When Co₉MnSi₂Tm₅Zr (P6₃mc, hexagonal) is calculated with r2SCAN meta-GGA, the E$_f$ is -0.4 eV per atom. When NiPtCuSn (Pmmm) is calculated with r2SCAN meta-GGA, the partial DOS of Ni 3d states at E$_F$ per eV and Ni atom is 0.41, the partial DOS of Pt 5d states at E$_F$ per eV and Pt atom is 0.28, the partial DOS of Cu 3d states at E$_F$ per eV and Cu atom is 0.16, the partial DOS of Sn 5s states at E$_F$ per eV and Sn atom is 0.040 and the partial DOS of Sn 5p states at E$_F$ per eV and Sn atom is 0.40. When Zn3Ag (Cmmm) is calculated with HSE06 hybrid DFT, the lowest zone-centre optic mode frequency (negative when imaginary) is 63.57 cm-1. When chalcopyrite ZGP ((110) biaxial strain, ε = +0.5%) is calculated with DFT (PBEsol), the lowest zone-centre optic mode frequency (negative when imaginary) is 93.96 cm-1. We ran r2SCAN meta-GGA on EuCu$_2$Si$_2$ (I4/mmm) and found that its absolute value of eQV_zz/h at the copper nucleus is 5.31 MHz, its highest ν$_{NQR}$(Cu) is 2.66 MHz, its zz component of the Si electric-field-gradient tensor in its principal axis system is 1.70 ×10²¹ V/m² and its η$_Q$(Si) is 0.02. We ran HSE06 hybrid DFT on Sn$_{\mathrm{Zr}}$ in melt-quenched amorphous O$_{66.67}$Zr$_{33.33}$ (remark: this method failed its lab check; a learned potential made the glass) and found that its SD of the (0/-1) level above E$_V$ over sites is 0.28 eV, its SD of the (-1/-2) level above E$_V$ over sites is 0.13 eV and its SD of the (0/-2) level above E$_V$ over sites is 0.18 eV. We ran r2SCAN meta-GGA on Ta2V2AuC3 (P63/mmc) and found that its V–C nearest-neighbor distance is 2.03 Å, its Ta–C nearest-neighbor distance is 2.21 Å and its V–Au nearest-neighbor distance is 2.82 Å. We ran MACE-MPA-0 (machine-learned potential) on Cu$_2$HgGeS$_2$Te$_2$ (Fmm2) and found that its lowest zone-centre optic mode frequency (negative when imaginary) is 26.04 cm-1. When Tl$_2$RhF$_6$ (Fm$\bar{3}$m) (ε_[110] = -2%, uniaxial) is calculated with PBEsol+DMFT, the largest paramagnetic-state d-shell local moment at long times is 0.055 Bohr magnetons, the instantaneous d-shell moment (maximum over sites) is 0.947 Bohr magnetons and the quasiparticle mass enhancement is 1.010. We ran r2SCAN meta-GGA on Lu$_6$UO$_{12}$ (R$\bar{3}$) and found that its Debye sound velocity is 2.82 km/s, its longitudinal sound velocity along the fastest direction is 5.28 km/s, its minimum sound velocity over all directions is 2.00 km/s, its polycrystalline acoustic impedance is 48.1 MRayl and its Cahill minimum thermal conductivity κ$_{min}$ at 300 K is 0.90 W/mK. We ran r2SCAN + spin-orbit coupling on electrons in Bi2Se2S (Immm) (remark: The undoped crystal's own electrons and holes change the coefficient by 10 μV/K or more up to 10¹⁸ per cm³ at 300 K, up to 10¹⁹ at 600 K and up to 10²⁰ at 900 K, and the second set's often at heavier doping and lower temperature too. Those values hang on the gap, and on giving electrons and holes the same relaxation time. r2SCAN usually makes a gap too narrow. HSE06 gives these bands a gap of 0.10 eV) and found that its thermoelectric power (TEP) at 900 K with doping of 1e+18 per cubic centimetre is -73 uV/K, its thermoelectric power (TEP) at 900 K with doping of 1e+19 per cubic centimetre is -93 uV/K, its thermoelectric power (TEP) at 900 K with doping of 1e+20 per cubic centimetre is -165 uV/K and its thermoelectric power (TEP) at 900 K with doping of 1e+21 per cubic centimetre is -84 uV/K. We ran r2SCAN meta-GGA on Gd$_3$RhAu$_2$In$_3$ (P$\bar{6}$2m) and found that its Gd 5d electron count per atom (filled states) is 2.1, its E$_F$-referenced center of mass of the occupied Gd 5d partial DOS is -2.46 eV, its Gd 4f electron count per atom (filled states) is 7.1, its E$_F$-referenced center of mass of the occupied Gd 4f partial DOS is -5.55 eV, its Rh 4d electron count per atom (filled states) is 8.4 and its E$_F$-referenced center of mass of the occupied Rh 4d partial DOS is -2.15 eV. When Zr5Rh6In (Immm) is calculated with r2SCAN meta-GGA, the In 5p electron count per atom (filled states) is 2.4 and the E$_F$-referenced center of mass of the occupied In 5p partial DOS is -3.43 eV. We ran r2SCAN meta-GGA on CsAmW2O8 (C2/c) and found that its saturation magnetic polarisation J$_s$ is 0.41 T. When Nb$_3$V$_8$Al (P3m1) is calculated with r2SCAN meta-GGA, the zz component of the Al electric-field-gradient tensor in its principal axis system is 0.09 ×10²¹ V/m², the η$_Q$(Al) is 0.00, the absolute value of eQV_zz/h at the aluminum nucleus is 0.324 MHz and the highest ν$_{NQR}$(Al) is 0.097 MHz. We ran r2SCAN+rVV10 on Rb$_2$HfBr$_2$F$_4$ (I4/mmm) and found that its effective mass of electrons is 6.20 m_e. When BaSr$_2$Ga$_2$Ge$_2$ (Immm) is calculated with r2SCAN meta-GGA, the unscreened plasma energy ħω_pl is 2.3 eV, the root mean square electron velocity on the Fermi surface is 0.48 ×10⁶ m/s, the total density of states at E$_F$ (spin up + spin down) is 0.27 per eV per atom, the electron-phonon coupling strength is 0.42, the λ$_{tr}$ is 0.44 and the phonon energy at which the cumulative transport electron-phonon coupling reaches half its total is 9.5 meV. We ran r2SCAN+rVV10 on PbGe$_3$TeSe$_3$ (Pm$\bar{3}$m) and found that its V/N is 25 Å3/atom. We ran r2SCAN meta-GGA on KCuC$_2$ (P4$_2$/mmc) and found that its Fröhlich coupling constant α for electrons is 1.94, its polaron binding energy for electrons is 35 meV, its effective mass of the electron polaron is 0.56 m_e and its average longitudinal optical (LO) phonon energy is 18 meV. We ran r2SCAN meta-GGA on Ba$_2$Mn$_2$OSe$_2$F$_2$ (I4/mmm) (at a temperature of 300 K) and found that its lattice heat conductivity is 2.3 W/mK, its lattice thermal conductivity κ$_l$ in the absence of isotopic disorder is 2.3 W/mK, its lattice thermal conductivity at a grain size of 100 nm is 1.9 W/mK, its lattice thermal diffusivity α$_L$ is 1.2 mm²/s, its C$_V$ per unit volume is 1.95 MJ/(m³ K) and its C$_v$-weighted anharmonic phonon linewidth as % of frequency is 3.3. When ScBO$_3$ (scandium orthoborate) (Cmcm) is calculated with r2SCAN meta-GGA, the E$_f$ is -3.2 eV per atom. We ran r2SCAN meta-GGA on Zr$_6$Rh$_7$Ga$_{16}$ (Fm$\bar{3}$m) and found that its net magnetic moment μ is 0.0 μ_B/atom. We ran DFT (PBEsol) on the (110) surface of Mg3BN3 (P4/mmm) (4.4 Å film) and found that its conduction band minimum below the vacuum level is 3.3 eV. We ran r2SCAN meta-GGA on MoP on GaN(000-1) and found that its γ$_{int}$ is 1.21 J/m2.